DFT results

According to r2SCAN with HSE06 band edges, P vacancy in BaP8 (P-1) (site 2i at 0.1 0.38 0.67) (remark: further charges may be stable) has a zero phonon line (electron capture at charge 0) of 0.83 eV, a relaxation energy (electron capture at charge 0) of 0.20 eV, a mean phonon energy (electron capture at charge 0) of 28 meV, a lower bound on the Huang Rhys factor (electron capture at charge 0) of 7.0, a classical barrier to nonradiative capture (electron capture at charge 0) of 0.50 eV and an emission peak if radiative (electron capture at charge 0) of 0.63 eV.
At the r2SCAN with HSE06 band edges level, interstitial O in Ca2SnO4 (Pbam) shows a zero phonon line (hole capture at charge -2) of 2.68 eV, a relaxation energy (hole capture at charge -2) of 1.09 eV, a mean phonon energy (hole capture at charge -2) of 46 meV, a lower bound on the Huang Rhys factor (hole capture at charge -2) of 23.9, a classical barrier to nonradiative capture (hole capture at charge -2) of 0.58 eV and an emission peak if radiative (hole capture at charge -2) of 1.59 eV.
According to r2SCAN with HSE06 band edges, the P vacancy in ordered AlAs0.5P0.5 (P-4m2, #115) (remark: further charges may be stable) has a zero phonon line (hole capture at charge 0) of 1.51 eV, a relaxation energy (hole capture at charge 0) of 0.56 eV, a mean phonon energy (hole capture at charge 0) of 26 meV, a lower bound on the Huang Rhys factor (hole capture at charge 0) of 21.8, a classical barrier to nonradiative capture (hole capture at charge 0) of 0.41 eV and an emission peak if radiative (hole capture at charge 0) of 0.95 eV.